{"compound": "CrNpO6Sr2", "space_group": "I4/m", "method": "HSE", "maximum absolute site-projected moment within Cr spheres [Bohr magnetons]": 2.44, "maximum absolute site-projected moment within Np spheres [Bohr magnetons]": 1.78}
{"compound": "Cl6Fr2V", "space_group": "I4/mmm", "method": "HSE", "maximum absolute site-projected moment within V spheres [Bohr magnetons]": 0.95}
{"compound": "Ni3O16P4Ti", "space_group": "Pm", "method": "HSE", "maximum absolute site-projected moment within Ni spheres [Bohr magnetons]": 1.70, "maximum absolute site-projected moment within O spheres [Bohr magnetons]": 0.14}
{"compound": "C2H8Cl3CuN (DMACuCl3)", "space_group": "P-1", "method": "HSE", "maximum absolute site-projected moment within Cu spheres [Bohr magnetons]": 0.66, "maximum absolute site-projected moment within Cl spheres [Bohr magnetons]": 0.14}
{"compound": "MnThBr6", "space_group": "P-31m", "method": "HSE", "maximum absolute site-projected moment within Mn spheres [Bohr magnetons]": 4.56}
{"compound": "BaH2Ni3O10V2", "space_group": "R-3m", "method": "HSE", "maximum absolute site-projected moment within Ni spheres [Bohr magnetons]": 1.68}
{"compound": "Bi2Sr5", "space_group": "C2/c", "method": "HSE", "maximum absolute site-projected moment within Sr spheres [Bohr magnetons]": 0.10}
{"compound": "MnNbO3F", "space_group": "P21/m", "method": "HSE", "maximum absolute site-projected moment within Mn spheres [Bohr magnetons]": 4.13}
{"compound": "CaCl6MgMn", "space_group": "P4_2nm", "method": "HSE", "maximum absolute site-projected moment within Mn spheres [Bohr magnetons]": 4.52}
{"compound": "BaFe5O15Sr4", "space_group": "Cmmm", "method": "HSE", "maximum absolute site-projected moment within Fe spheres [Bohr magnetons]": 3.62}
{"compound": "CaNi4O6", "space_group": "Cmcm", "method": "HSE", "maximum absolute site-projected moment within Ni spheres [Bohr magnetons]": 1.49, "maximum absolute site-projected moment within O spheres [Bohr magnetons]": 0.13}
{"compound": "Cs3Cu2F7", "space_group": "I4/mmm", "method": "HSE", "maximum absolute site-projected moment within Cu spheres [Bohr magnetons]": 0.83}